LaYRu4Si4 in Cmmm by PBEsol => longitudinal speed of sound in a polycrystal 5.929 km/s, transverse speed of sound in a polycrystal 3.309 km/s, elastic Debye temperature 428.4 K
NaCl-type lithium hydride, external pressure of 20 GPa by PET-OMAD-S (machine-learned potential) => longitudinal speed of sound in a polycrystal 15.80 km/s, transverse speed of sound in a polycrystal 9.007 km/s, elastic Debye temperature 1674 K; vs experiment: LiH (Fm-3m) at ambient pressure: longitudinal speed of sound 10.67 km/s (polycrystal, 298 K, 6Li isotope, ultrasound), transverse speed of sound 6.83 km/s (polycrystal, 298 K, 7Li isotope, Voigt average of single-crystal constants, ultrasound), Debye temperature 953 K (0 to 300 K, calorimetric, 7LiH, average over temperature range)
ordered AlAs0.75P0.25 in P-43m, #215 by GFN1-xTB (tight binding) => longitudinal speed of sound in a polycrystal 5.578 km/s, transverse speed of sound in a polycrystal 2.947 km/s, elastic Debye temperature 352.5 K
antifluorite potassium telluride by PBEsol => longitudinal speed of sound in a polycrystal 3.030 km/s, transverse speed of sound in a polycrystal 1.648 km/s, elastic Debye temperature 154.7 K
ScInN2 in P-4m2, +1% biaxial strain in the (001) plane by PBEsol => longitudinal speed of sound in a polycrystal 6.112 km/s, transverse speed of sound in a polycrystal 2.901 km/s, elastic Debye temperature 395.6 K
sodium iodide (NaI) in Fm-3m, #225, external pressure of 1.5 GPa by PET-OMAD-S (machine-learned potential) => longitudinal speed of sound in a polycrystal 3.043 km/s, transverse speed of sound in a polycrystal 1.639 km/s, elastic Debye temperature 174.5 K; vs experiment: NaI (NaCl structure, Fm-3m) at ambient pressure: longitudinal speed of sound 2.731 km/s (polycrystal, derived from elastic constants and density, VRH average), transverse speed of sound 1.518 km/s (polycrystal, derived from elastic constants and density, VRH average); NaI (rocksalt, Fm-3m) at ambient pressure: Debye temperature 164 K (calorimetric, low-temperature limit)
rock-salt lanthanum monosulfide by PET-OMAD-S (machine-learned potential) => longitudinal speed of sound in a polycrystal 4.953 km/s, transverse speed of sound in a polycrystal 2.262 km/s, elastic Debye temperature 260.6 K; vs experiment: Debye temperature 276 K (NaCl type, calorimetric, from specific heat at helium temperatures)